Calculated properties

- BaPd(SO4)2 (space group C2/m, #12), Y at the Ba position (Y_Ba): r2SCAN with HSE06 band edges (+1/0) level relative to the valence band maximum 1.65 eV, (+1/0) level's depth below the conduction band minimum 1.67 eV
- YCuAu4Ga2 (space group R-3m): r2SCAN optical absorption per unit volume of a small spherical particle in water between 400 and 700 nm 22 μm²/μm³, optical absorption per unit volume of a small spherical particle in water between 700 and 1350 nm 2.6 μm²/μm³
- Rh3PtZn4 (space group P4/mmm): r2SCAN cell volume per atom 13.5 Å³ per atom
- Cs4V2Se7 (space group C2/m): r2SCAN + SOC energy separation of the spin-split valence bands 0.00 meV, linear-in-k valence-band spin-splitting parameter 0.00 eV Å, CB spin splitting 0.00 meV, conduction-band spin-splitting constant α 0.00 eV Å